Calculations on the rubidium ytterbium bromide RbYbBr₃ (space group Pnma) with r²SCAN and r²SCAN+rVV10 yield a total (electronic + ionic) dielectric constant of 6.8.
With r2SCAN, we obtain for lanthanum orthoarsenate (space group I4₁/amd) (temperature: 300) a c-axis phonon thermal conductivity κph at room temperature (Boltzmann transport equation, r²SCAN meta-GGA) of 11.71 W m⁻¹ K⁻¹.
With r²SCAN + SOC, we obtain for hole carriers in BiSb₃Te₆ (space group Cm) (remark: The undoped crystal's own electrons and holes change the coefficient by 10 μV/K or more up to 10¹⁸ per cm³ at 300 K, up to 10¹⁹ at 600 K and up to 10²⁰ at 900 K, and the second set's often at heavier doping and lower temperature too. Those values hang on the gap, and on giving electrons and holes the same relaxation time. r2SCAN usually makes a gap too narrow. HSE06 gives these bands a gap of 0.12 eV) a Seebeck coefficient at 600 K and a carrier concentration of 1e+18 cm⁻³ of 56 uV/K, a Seebeck coefficient at 600 K and a carrier concentration of 1e+19 cm⁻³ of 134 uV/K, a Seebeck coefficient at 600 K and a carrier concentration of 1e+20 cm⁻³ of 176 uV/K and a Seebeck coefficient at 600 K and a carrier concentration of 1e+21 cm⁻³ of 46 uV/K.
With r2SCAN, we obtain for Ga2SSeTe (space group Cc) an a of 11.81 Å, a cell parameter along the b axis of 6.961 Å, a lattice parameter c of 7.679 Å, a calculated density of 4.651 g/cm3, a mean nearest-neighbour (NN) spacing of 2.349 Å and a conventional unit cell angle β of 121.2 °.